Task: estimate the SOGGA11 result for NaNbSe3 (R-3) (remark: doubtful).
Answer: mean electronic dielectric constant ε∞ 9.108 and directionally averaged long-wavelength refractive index 3.018

Q: What does r²SCAN give for CsHgBrI2 (P21/m)?
A: The mean electronic dielectric constant ε∞ is 3.501 and the directionally averaged long-wavelength refractive index is 1.871.

Task: estimate the SOGGA result for Na₂ScO₆Br (R-3, No. 148) (remark: doubtful).
Answer: mean electronic dielectric constant ε∞ 5.312 and directionally averaged long-wavelength refractive index 2.305

Q: What does r²SCAN+D3(BJ) give for Ba3CaSe4 (P4/mmm)?
A: The mean electronic dielectric constant ε∞ is 4.847, the directionally averaged long-wavelength refractive index is 2.202 and the optical anisotropy Δn (ne − no) is 0.002.